crystal  space group  functional  p type limit above valence band [eV]  n type limit below conduction band [eV]
Sr$_{2}$ScGaO$_{5}$  Ima2  r²SCAN with HSE06 band edges  0.59  0.69
Sn$_{3}$TeSe$_{8}$  R$\bar{3}$m  r²SCAN+rVV10 with HSE06 band edges  -0.30  -0.85